Calculated properties

Task: estimate the r²SCAN+rVV10 result for InAlSe3 (Cm).
Answer: magnetization M 0.00 Bohr magnetons per atom

Q: What does r²SCAN+U+rVV10 give for CsNpVBr6 (P312)?
A: The magnetization M is 0.00 Bohr magnetons per atom.

Q: What does rSCAN give for Nb2Co (P-3m1) (cell parameters taken from Nb2Ru)?
A: The magnetization M is 0.47 Bohr magnetons per atom.

Q: What does SCAN give for RaCrSeO6 (P312) (P = 6 GPa)?
A: The magnetization M is 0.22 Bohr magnetons per atom.

Q: What does DFT-PBEsol give for CrIrGa2 (Fm-3m)?
A: The magnetization M is 0.73 Bohr magnetons per atom.

Task: estimate the DFT-r2SCAN result for Na3AgPu2S6 (C2/m).
Answer: magnetization M 0.67 Bohr magnetons per atom

Task: estimate the r²SCAN0 result for LaCoGe3 (I4mm).
Answer: magnetization M 0.11 Bohr magnetons per atom

Q: What does r²SCAN+rVV10 give for LiTl3Pu2S6 (C2/m)?
A: The magnetization M is 0.00 Bohr magnetons per atom.